Lu₅Ga₃ (#193), temperature: 1200 by PET-MAD corrected by r2SCAN, by classical dynamics at 300 K -> linear thermal expansion coefficient at 300 K from molecular dynamics with a DFT-corrected potential 12.9 10⁻⁶/K
Bi₂TiO₅ (#36) by PET-MAD corrected by r2SCAN, by classical dynamics at 300 K -> linear thermal expansion coefficient at 300 K from molecular dynamics with a DFT-corrected potential 13.6 10⁻⁶/K